Compound	Space group	Theory	Remark	Result
rock-salt potassium chloride	Fm-3m, #225	PET-OMAD-S (machine-learned potential)	-	conventional cell volume 243.2 Å³; number of atoms in the cell 8; volume per atom 30.40 Å³
TlLaSe2	Pmmn	HSEsol	-	conventional cell volume (Z = 2) 246.5 Å³; volume per atom 30.81 Å³
Ti3S2Se3Te	P3m1	rVV10	-	conventional cell volume (Z = 1) 201.5 Å³; volume per atom 22.39 Å³
cubic TiCo4Ga	F-43m, #216	DFT-PBEsol	-	conventional cell volume 277.9 Å³; number of atoms in the cell 24; volume per atom 11.58 Å³
hexagonal dizirconium silicide (Zr2Si)	P6_3/mmc, #194	DFT-r2SCAN	-	conventional cell volume 113.7 Å³; number of formula units Z 2
YScIn2N4	P4mm	HISS	-	conventional cell volume 100.7 Å³; number of atoms in the cell 8
monoclinic YbYSc2O6	P2_1/m, #11	DFT-r2SCAN	-	conventional cell volume (Z = 2) 242.4 Å³
hexagonal Cs3FeS3	P-62m, #189	DFT-r2SCAN	-	conventional cell volume 263.3 Å³; number of formula units Z 1
Y2Rh5InGa2	P4/mbm	DFT-r2SCAN	-	conventional cell volume (Z = 2) 341.0 Å³; volume per atom 17.05 Å³
tetragonal SiPb	I-4m2, #119	DFT-PBE	-	conventional cell volume (4 atoms) 98.61 Å³; volume per atom 24.65 Å³
W4Nb3	R3m	DFT (LDA)	-	conventional cell volume (hexagonal axes, 21 atoms) 339.0 Å³
Fe5AlSi4	P4/mmm	DFT-r2SCAN	-	conventional cell volume (Z = 1) 103.4 Å³
boehmite (aluminum oxyhydroxide)	Cmc2_1, #36	r2SCAN+rVV10	-	conventional cell volume (Z = 4) 126.7 Å³; volume per atom 7.920 Å³
orthorhombic SrOsH8	Ccce, #68	DFT-PBE	-	conventional cell volume 382.0 Å³; number of formula units Z 4
hexagonal Zr3Nb2GaAl3	P6_3/mcm, #193	DFT-r2SCAN	-	conventional cell volume (Z = 2) 333.5 Å³
tetragonal CsLi2SeCl	I4mm, #107	DFT-PBEsol	-	conventional cell volume (10 atoms) 248.4 Å³
In2B3NSb4	R3m	DFT-PBEsol	-	conventional cell volume (hexagonal axes) 594.5 Å³; number of formula units Z 3; volume per atom 19.82 Å³
Ba2HgBiSb	P21/m	DFT-HSE06	-	conventional cell volume 393.0 Å³; number of atoms in the cell 10
tetragonal CaMg2In9	P4/mmm, #123	DFT-r2SCAN	-	conventional cell volume (12 atoms) 297.4 Å³; volume per atom 24.78 Å³
CuCrO4	Cmcm	DFT-r2SCAN	-	conventional cell volume (Z = 4) 278.9 Å³
tetragonal CoPtPdNi	I-4m2, #119	PET-OMat-S (machine-learned potential)	-	conventional cell volume 106.1 Å³; number of atoms in the cell 8
orthorhombic Sc2Sb2Se3Te3	Imm2, #44	DFT-PBEsol	-	conventional cell volume (20 atoms) 528.6 Å³; volume per atom 26.43 Å³
triclinic Au2Sc5F21	P-1, #2	r2SCAN+rVV10	-	conventional cell volume (Z = 1) 434.3 Å³
tetragonal Ni6SiAs	P4/mmm, #123	DFT-r2SCAN	-	conventional cell volume (Z = 1) 86.32 Å³
rhombohedral InBiSe2	R3m, #160	optB88-vdW	-	conventional cell volume (hexagonal axes) 368.2 Å³; number of formula units Z 3
L10 NiFe	P4/mmm	DFT-PBE	-	conventional cell volume 22.62 Å³; number of atoms in the cell 2; volume per atom 11.31 Å³
Sc2YN3	P-3m1	DFT-PBE	-	conventional cell volume 151.0 Å³; number of atoms in the cell 12; volume per atom 12.58 Å³
orthorhombic Pd2Pt4Ge3	Amm2, #38	DFT-PBE	-	conventional cell volume (18 atoms) 282.6 Å³
tetragonal MgBeGe2P4	I-4, #82	DFT-PBEsol	-	conventional cell volume (16 atoms) 312.5 Å³
tetragonal indium arsenate (InAsO4)	I4_1/amd, #141	DFT-HSE06	-	conventional cell volume 291.2 Å³; number of atoms in the cell 24; volume per atom 12.13 Å³
rhombohedral Ba2BiScO6	R-3, #148	DFT-PBE	-	conventional cell volume (hexagonal axes, Z = 3) 453.6 Å³
monoclinic nickel tungstate (NiWO4)	P2/c, #13	HSE06+D3	D3 may have made this false	conventional cell volume 125.6 Å³; number of formula units Z 2